Computed values

the LaScGa2(110) surface [Fm-3m] (10.0 Å thick film) was studied in LDA (remark: doubtful: it includes the strain energy of another functional's geometry), where its γ_surf equals 1.1 J/m2.

Within r²SCAN, the CaAg2Al3(20-21) surface [P6/mmm] is found to have a γ_surf of 1.1 J/m2.